According to PET-OMat-S (machine-learned potential), Cu2O (Pn-3m) (uniaxial [110] strain of +3%, laterally clamped) has an energy difference ΔE with respect to the unstrained lattice of 3.908 meV per atom and a uniaxial stress (tension positive) of 3.364 GPa. At the DFT-HSE06 level, Ba4BiAuGa6Se10S6 (Pm) shows a computed energy band gap of 0.75 eV. According to r2SCAN+rVV10, C16H16CuN2O10 (P-1) has a principal EFG component V_zz at the N site of -2.32 ×10²¹ V/m², an EFG asymmetry parameter η at the N site of 0.37, a N quadrupolar coupling constant C_Q (absolute value) of 1.15 MHz, a N NQR frequency ν_NQR (highest line) of 0.966 MHz, a principal EFG component V_zz at the Cu site of -16.4 ×10²¹ V/m² and an EFG asymmetry parameter η at the Cu site of 0.25. At the DFT-r2SCAN level, Nb2VPd (P4/mmm) (remark: metallic, and in good metals electrons carry most of the heat) shows a bulk modulus divided by modulus of rigidity of 6.60, a compressional wave velocity of 5.07 km/s, a sound velocity v_T (shear mode) of 1.80 km/s, a v_m of 2.05 km/s, a Debye temperature θ_D of 241 K and a κ_ph,min of 0.76 W m⁻¹ K⁻¹. At the r2SCAN+rVV10 level, Gd(OH)2I (P21/m) shows a principal EFG component V_zz at the Gd site of 16.5 ×10²¹ V/m², an EFG asymmetry parameter η at the Gd site of 0.30, a Gd quadrupolar coupling constant C_Q (absolute value) of 508 MHz, a Gd NQR frequency ν_NQR (highest line) of 258 MHz, a principal EFG component V_zz at the I site of 16.7 ×10²¹ V/m² and an EFG asymmetry parameter η at the I site of 0.48. According to DFT-r2SCAN, PdCu2Au6 (C2/m) has a plasma frequency of 6.99 eV, an rms electron group velocity at E_F of 9.96 ×10⁵ m/s, a ρ_0 × λ of 10.4 ×10⁻¹⁶ Ω m², a smallest principal plasma frequency of 6.55 eV, a plasma frequency along the direction where it is highest of 7.42 eV and a resistivity × MFP along the best axis of 9.34 ×10⁻¹⁶ Ω m². At the r2SCAN+rVV10 level, NaAg3Cl4 (I-42m) shows a n(Ag 4d) per atom summed over filled states of 9.9, a barycentre of the filled part of the Ag 4d band referenced to the valence band edge E_v of -2.21 eV, a n(Cl 3p) per atom summed over filled states of 5.6 and a barycentre of the filled part of the Cl 3p band referenced to the valence band edge E_v of -3.12 eV. According to DFT-r2SCAN, Ti4PSe5 (C2/m) has a modulus of elasticity in shear of 47.4 GPa, an E of 116 GPa, a Poisson ratio of 0.22, a ρ of 5.15 g/cc, a bulk modulus −V(∂P/∂V) of 68.2 GPa and a universal anisotropy index A^U of 0.28. At the DFT-HSE06 level, NaIrS2 (P-3m1) shows a computed widest band gap in the vicinity of the Fermi level of 2.219 eV and a computed highest occupied to lowest unoccupied eigenvalue gap of 2.219 eV. According to r2SCAN+rVV10, Ca3V2O8 (100) (C2/m) grown on SrO2 (001) (I4/mmm) has a work of separation per unit area of 0.70 J m⁻², a shortest interatomic distance across the interface of 2.27 angstrom and a potential step due to the interface dipole of -0.02 eV. According to DFT-r2SCAN, AgAu4Bi (P6/mmm) has a bare intraband plasma frequency ħω_p of 7.02 eV, a smallest principal value of unscreened ħω_p of 6.33 eV, a lowest plasmon frequency of 10.81 eV, a negative of the ratio of the real to the imaginary part of the permittivity at 633 nm of 0.71, a total solar absorptance of an opaque surface of 29 % and a visible light transmission (VLT) through a 10 nm film of 32 %. At the r2SCAN+rVV10 level, K4Tl3Cl8 (C2/m) shows a mean K Bader volume of 20.4 Å3, a mean Tl Bader volume of 29.8 Å3 and a mean Cl Bader volume of 35.4 Å3. At the revTPSS level, SrPtSn2Ge (I4mm) (remark: doubtful: it includes the strain energy of another functional's geometry) shows an enthalpy of formation of -0.69 eV per atom. At the r2SCAN+rVV10 level, C16H20CoN14 (P-1) shows a computed smallest direct gap of 1.82 eV. According to r2SCAN+rVV10, neutral Vac_Te in Bi3SbTe6 (R-3m) (Wyckoff site 18h, x = 0.16, y = 0.84, z = 0.55, tellurium-rich growth) has a formation enthalpy of 1.69 eV. According to DFT-r2SCAN, Ca2MnN3 (Cmce) has a mean Bader charge on calcium atoms of 1.49 e, a mean Bader charge on manganese atoms of 1.52 e and a mean Bader charge on nitrogen atoms of -1.50 e. At the DFT-r2SCAN level, Pd3Bi2S2 (I213) shows a Fermi-level density of states g(E_F) in the presence of SOC of 0.25 per eV per atom. According to DFT-r2SCAN, Y6InSe3S2 (C2/m) has a bulk modulus B of 77 GPa. According to r2SCAN+rVV10, the C3H8Cl5N2NaO2Os (100) surface (P-1) (outermost layer H, subsurface H, C (out of CHN), N (out of HNClO), Cl, C, HClO (out of HNClO), H, HN (out of CHN), C, NaOs and H) has an outward relaxation of surface H atoms relative to the slab center of -1.41 angstrom. According to DFT-r2SCAN, Co2FeAl (P4/mmm) has a frequency of the highest phonon mode of 384 cm^-1, an average phonon frequency of 254 cm^-1, a first-moment Debye temperature of 488 K, a widest phononic band gap of 0 cm^-1, a zero-point energy (ZPE) of 47.3 meV per atom and a constant-volume specific heat capacity at 298 K of 0.436 J/(g K). According to r2SCAN+rVV10, C17H20N2 (P21) has an average volume per atom of 8.6 A^3/atom. At the WC level, LaSr3Pd (I4mm) shows an average volume per atom of 39.9 A^3/atom. According to DFT-r2SCAN, Tl2Cu2NpS4 (C2/m) has a magnetic moment on the copper atom of -0.04 μ_B and a magnetic moment on the neptunium atom of 3.00 μ_B. According to DFT-HSE06, Cu8Ru (I4/mmm) has an electronic density of states near the Fermi level (within about 0.2 eV) of 0.368 states/eV per atom, a VRH shear modulus G of 44.74 GPa, an isotropic Young's modulus in the Voigt–Reuss–Hill (VRH) scheme of 121.6 GPa, a c11 of 239.6 GPa, a c12 of 71.19 GPa and a c13 of 123.8 GPa. At the DFT-r2SCAN level, BaPd2AuP (P4/nmm) shows an interband imaginary permittivity ε″ at 3 eV of 9.9 and an interband imaginary permittivity ε″ at 5 eV of 4.7. According to r2SCAN+rVV10, Cs3ICl6 (Pbam) has a mean Cs Bader volume of 37.6 Å3, a mean I Bader volume of 29.9 Å3 and a mean Cl Bader volume of 33.8 Å3. At the r2SCAN+D3(BJ) level, the (010) surface of IrAsTe (Pca21) (6.2 Å film) shows a surface EA of 4.34 eV. According to DFT-r2SCAN, YSn3 (Amm2) has a bare intraband plasma frequency ħω_p of 4.49 eV, a smallest principal value of unscreened ħω_p of 3.22 eV, a lowest plasmon frequency of 13.91 eV, a negative of the ratio of the real to the imaginary part of the permittivity at 633 nm of 0.45, a total solar absorptance of an opaque surface of 29 % and a visible light transmission (VLT) through a 10 nm film of 16 %. At the HSE06 + spin-orbit coupling level, electrons in GaGeAsSe (P3m1) shows a Seebeck coefficient S at room temperature and doping concentration 1e+18 cm⁻³ of -471 μV/K, a Seebeck coefficient S at room temperature and doping concentration 1e+19 cm⁻³ of -278 μV/K, a Seebeck coefficient S at room temperature and doping concentration 1e+20 cm⁻³ of -124 μV/K and a Seebeck coefficient S at room temperature and doping concentration 1e+21 cm⁻³ of -45 μV/K. At the DFT-r2SCAN level, the (110) surface of eta-Mn3N2 (I4/mmm) (ending in Mn3N2 over Mn3N2) shows a half the trace of the surface stress tensor (tensile positive) of 2.4 N/m. According to PET-OMat-S (machine-learned potential), the Ba6Mg2In (100) surface (Fmmm) (6.1 Å thin film) has a surface energy γ of 0.28 J m⁻². At the DFT-r2SCAN level, the marcasite-type RuTe2 (010) surface (outermost layer Te, subsurface Ru, from the bulk band edges) shows a surface ionisation energy of 4.69 eV.